First-principles data

With r²SCAN+rVV10, we obtain for CsAg5Cl8 in P-1, No. 2 an average volume of cesium atoms by Bader partitioning of 37.0 Å^3, an average volume of silver atoms by Bader partitioning of 17.9 Å^3 and an average volume of chlorine atoms by Bader partitioning of 26.7 Å^3.

Calculations on free carriers (electrons) in Sr3CaSn4O12 in Pm, No. 6 with r²SCAN + spin-orbit coupling yield a thermopower at 600 K for a doping level of 1e+18 cm⁻³ of -460 uV/K, a thermopower at 600 K for a doping level of 1e+19 cm⁻³ of -266 uV/K and a thermopower at 600 K for a doping level of 1e+20 cm⁻³ of -101 uV/K.

With r²SCAN+rVV10, we obtain for SrZnBi2 in I4/mmm, No. 139 a C_abs/V of a small sphere in water (400–700 nm) of 9.5 μm²/μm³ and a C_abs/V of a small sphere in water (700–1350 nm) of 9.2 μm²/μm³.

Calculations on the (1-10) Na2ZrGe2O7 surface in P-1, No. 2 (O-terminated, with O beneath, from the bulk band edges) with HSE06 hybrid DFT yield a surface ionization potential of 7.2 eV.

With r²SCAN + spin-orbit coupling, we obtain for Mo2SeS3 in P3m1, No. 156 (remark: The undoped crystal's own electrons and holes change the coefficient by 10 μV/K or more up to 10¹⁹ per cm³ at 900 K, and the second set's often at heavier doping and lower temperature too. Those values hang on the gap, and on giving electrons and holes the same relaxation time. r2SCAN usually makes a gap too narrow. HSE06 gives these bands a gap of 1.16 eV) an intrinsic Seebeck coefficient at 600 K with DOS scattering of 190 uV/K and an intrinsic Seebeck coefficient at 900 K with DOS scattering of 169 uV/K.

With r2SCAN meta-GGA, we obtain for the (112) surface of SrCaLaBiO6 in P21 (remark: may be polar) a surface energy σ of 1.1 J/m².

Calculations on ScWAs3 in Cm, No. 8 with r²SCAN+rVV10 yield a volume per atom of 18 A^3/atom.

With r2SCAN meta-GGA, we obtain for the point defect Ge(i) in C49 titanium disilicide (remark: with the framework broken) an interstitial germanium binding energy of -4.94 eV.

With r2SCAN meta-GGA, we obtain for V5WRu2 in I4/mmm, No. 139 an avg. Bader charge (V) of 0.73 e, an avg. Bader charge (W) of -1.20 e and an avg. Bader charge (Ru) of -1.22 e.

Calculations on NaYNiH6 in F-43m, No. 216 with r2SCAN meta-GGA yield an electric field gradient (EFG) Vzz at nickel nuclei of 1.25 ×10²¹ V/m², a ηQ(Ni) of 0.00, a magnitude of CQ(Ni) of 4.90 MHz, a max. NQR freq. (Ni) of 2.45 MHz, an electric field gradient (EFG) Vzz at hydrogen nuclei of 0.43 ×10²¹ V/m² and a ηQ(H) of 0.73.

With r2SCAN meta-GGA, we obtain for a (100)-oriented surface of NaSr2Si3O8(OH) in P-1, No. 2 a surface energy σ of 0.6 J/m².

Calculations on RbMgBrCl2 in P4/mmm, No. 123 with r²SCAN+rVV10 shifted to the HSE06 gap yield an E_onset (direct absorption, α = 1/μm) of 5.52 eV, a calculated blueshift of the absorption onset from the bandgap of 0.42 eV, an E_onset (direct absorption, α = 10/μm) of 7.00 eV, a direct absorption coefficient at 589 nm of 0.00 per μm and an ideal solar cell efficiency η (thickness L = 0.5 μm, direct absorption) of 0.0 %.